Task: estimate the DFT-r2SCAN result for AuAg6Sb (space group P-1, no. 2).
Answer: absorption of a small sphere in water (400 to 700 nm) 17 μm²/μm³ and absorption of a small sphere in water (700 to 1350 nm) 4.0 μm²/μm³